SrGeOS (Pbcm)
functional: r2SCAN meta-GGA
average Bader volume of Sr: 18.5 Å³
average Bader volume of Ge: 20.3 Å³
average Bader volume of O: 15.3 Å³
average Bader volume of S: 33.1 Å³

TbAs(100) on a CaS(100) substrate
functional: r²SCAN+rVV10
remark: this method failed a lab check: work of separation
ideal work of separation: 1.43 J/m2

NaPO3NH3 (P63)
functional: r2SCAN meta-GGA
ratio of bulk to shear moduli (K/G): 1.49
longitudinal wave speed cL: 6.02 km s⁻¹
transverse elastic wave velocity vt: 3.58 km s⁻¹
Debye velocity: 3.97 km s⁻¹
Debye temp.: 558 K
theoretical minimum κL: 1.6 W m-1 K-1

ordered AlP0.4As0.4Sb0.2 (Imm2), at p = 6 GPa
functional: r2SCAN meta-GGA
softest optical mode frequency at q = 0 (negative if unstable): 58.72 cm⁻¹
lattice thermal conductivity at 300 K, averaged over x, y and z: 31.13 W m-1 K-1
mean phonon thermal conductivity κph at 300 K, excluding phonon-isotope scattering: 31.38 W m-1 K-1

CoSi2–AlSb(110) interface
functional: r²SCAN with HSE06 band edges
remark: this method failed a lab check: a barrier's change between two contacts on one III–V crystal; this method failed a lab check: a barrier's change between two nitrides or other such compounds on Si or Ge
n-type SBH: 0.99 eV
p-type SBH: 0.58 eV

RbTlS (C2/m), (110) surface, 12.6 Å film
functional: HISS
calculated electronic band gap: 2.09 eV

Sr-Mg-Bi compound SrMg2Bi2 (I4/mmm)
functional: r²SCAN+rVV10
average Bader volume of Sr: 23.3 Å³
average Bader volume of Mg: 7.9 Å³
average Bader volume of Bi: 57.0 Å³

Ti-Pd-Pt compound Ti2PdPt2 (P4/mbm)
functional: r2SCAN meta-GGA
V/N: 16.0 Å^3/atom

ZnP4 (P41212), Se on P's site, site 8b at 0.01 0.9 0.13, in the growth that favours it most
functional: r²SCAN with HSE06 band edges
remark: further charges may be stable
defect formation energy of the +1 charge state for EF at the valence band edge: 0.31 eV
defect formation energy of the 0 charge state for EF at the valence band edge: 1.49 eV
defect formation energy of the -1 charge state for EF at the valence band edge: 2.54 eV

InSe(0001) (P6_3/mmc)/BaI2(001) heterostructure
functional: r²SCAN+rVV10 with HSE06 band edges
hole barrier from InSe into BaI2: 0.0857 eV
electron barrier from BaI2 into InSe: -2.69 eV

C15 AmFe2
functional: r2SCAN meta-GGA
total magnetic moment per atom: 0.73 μ_B/atom
experiment: saturation moment per atom = 1.04 μB (cubic Laves phase (MgCu2 type), magnetization)

Cd-Co-Ni-In compound CdCoNiIn (F-43m)
functional: OFR2
remark: not the ground state
heat of formation: 0.09 eV/atom

barium strontium tungsten oxide (Ba2SrWO6) (P2_1/c)
functional: r2SCAN meta-GGA
ratio of bulk to shear moduli (K/G): 2.97
longitudinal wave speed cL: 4.93 km s⁻¹
transverse elastic wave velocity vt: 2.38 km s⁻¹
Debye velocity: 2.67 km s⁻¹
Debye temp.: 317 K
theoretical minimum κL: 0.85 W m-1 K-1

Sr3Pt2In3 (C2/m)
functional: r2SCAN meta-GGA
width of the hyperbolic region: 0.00 eV
average interband ε₂ between 800 and 2500 nm: 36

Hf4C2S (R-3m)
functional: r2SCAN meta-GGA
unscreened Drude ħω_p: 2.30 eV
minimum principal-axis bare plasma energy ħω_p,min: 1.08 eV
lowest plasmon excitation energy: 20.29 eV
−ε1/ε2 at 633 nm: 0.05
solar energy absorption of an opaque layer: 50 %
visible light transmittance of a 10 nm film: 35 %

monoclinic Sr2ScSbO6, strontium-on-scandium antisite (Sr_Sc)
functional: r²SCAN with HSE06 band edges
remark: further charges may be stable
ZPL energy for electron capture by the 0 charge state: 4.48 eV
Franck–Condon shift for electron capture at charge 0: 1.44 eV
⟨ħω⟩ (e⁻ capture, initial q = 0): 57 meV
HR factor S, lower limit (e⁻ capture, charge state 0): 25.2
classical energy barrier to non-radiative electron capture by the defect in charge state 0: 1.61 eV
peak emission energy Eem for electron capture at charge 0 (if radiative): 3.04 eV